| crystal | space group | method | remark | result |
|---|---|---|---|---|
| amorphous Ge–Te–S (5 at.% Ge, 47 at.% Te and 48 at.% S) | - | r²SCAN+rVV10 | a learned potential made the glass | harmonic vibrational heat capacity per unit mass at 500 K 0.308 J/(g K); harmonic vibrational heat capacity per unit mass at 600 K 0.310 J/(g K) |
| hexagonal Hf<sub>4</sub>AlSnC<sub>2</sub> | No. 187 | r2SCAN meta-GGA | - | ΔH<sub>f</sub> -0.81 eV atom⁻¹ |
| orthorhombic Ca<sub>3</sub>Rh<sub>2</sub>Bi<sub>3</sub> | No. 63 | r²SCAN+rVV10, with independent particles | - | film k at 193 nm 2.02; thin-film refractive index (n) at λ = 193 nm 1.67; thickness for OD 3 at 193 nm 53 nm |
| cubic RhAl<sub>7</sub> | No. 225 | r2SCAN meta-GGA | - | plasma frequency 6.76 eV; r.m.s. Fermi speed 8.49 ×10⁵ m/s; λ × ρ<sub>0</sub> 9.41 ×10⁻¹⁶ Ω m² |